Crystal & Space group & Method & Result \\
\hline
ZrGeO4 (zirconium germanate) & I-4m2 & PBEsol & cell volume V (Z = 2) 148.9 Å³ \\
ZrSi & Fm-3m & r²SCAN & cell volume V 157.7 Å³; number of formula units Z 4 \\
Nb4Ta3ZrN8 & P3m1 & PET-MAD-S 1.6 (machine-learned potential) & cell volume V 172.9 Å³; number of atoms in the cell 16 \\
Rh12Zr4P & Im-3m & r²SCAN & cell volume V (Z = 2) 517.5 Å³ \\
Cu2MoMg & P4/mmm & r²SCAN & cell volume V (Z = 1) 56.25 Å³ \\
Pd3Pt3Fe2 & P4mm & PET-OMat-S (machine-learned potential) & cell volume V 118.3 Å³; number of formula units Z 1; volume per atom 14.78 Å³ \\
Cu2Sr2O3 & C2/m & HSE06 & cell volume V 259.0 Å³; number of atoms in the cell 14 \\
SnIn2Ag & P4mm & r²SCAN & cell volume V 95.26 Å³; number of formula units Z 1; volume per atom 23.82 Å³ \\
YClBr2 & C2/m & HSE06+D3 & cell volume V (16 atoms) 564.9 Å³; volume per atom 35.30 Å³ \\
Co2LuSi2 & I4/mmm & PBE & cell volume V 142.1 Å³; number of formula units Z 2; volume per atom 14.21 Å³ \\
CsHO & Cmc21 & HSE06 & cell volume V (Z = 4) 232.5 Å³; volume per atom 19.38 Å³ \\
Al5Ru6P & Immm & HSEsol & cell volume V (24 atoms) 302.7 Å³; volume per atom 12.61 Å³ \\
GeSi2C2 & R3m & LDA & cell volume V (hexagonal axes) 369.4 Å³; number of formula units Z 6 \\
CsB12N12(N3) & P1 & r²SCAN & cell volume V (Z = 1) 330.7 Å³ \\
AgAl5Ti2 & Amm2 & EAM (force field) & cell volume V 278.4 Å³; number of atoms in the cell 16 \\
SnRaCl5F & Cm & PBEsol & cell volume V 424.0 Å³; number of atoms in the cell 16; volume per atom 26.50 Å³ \\
Al5Ir & Pmmm & r²SCAN & cell volume V (Z = 1) 89.47 Å³ \\
MgIn2Se2Te2 & C2 & HSE06 & cell volume V 456.0 Å³; number of atoms in the cell 14; volume per atom 32.57 Å³ \\
LaGeP2 & P1 & r2SCAN+rVV10 & cell volume V 357.6 Å³; number of atoms in the cell 16; volume per atom 22.35 Å³ \\
C24H18BrCo2KO8 & P-1 & r2SCAN+rVV10 & cell volume V 544.3 Å³; number of atoms in the cell 54 \\
Hf2SSe2Te & P3m1 & LDA & cell volume V 144.9 Å³; number of formula units Z 1 \\
AlIn2Sr2 & C2/m & r2SCAN+rVV10 & cell volume V (Z = 4) 607.9 Å³ \\
Fe3MnCo4 & Im-3m & PBEsol & cell volume V 177.4 Å³; number of formula units Z 2 \\
diamond cubic silicon & - & optB86b-vdW & cell volume V (8 atoms) 162.4 Å³; volume per atom 20.30 Å³ \\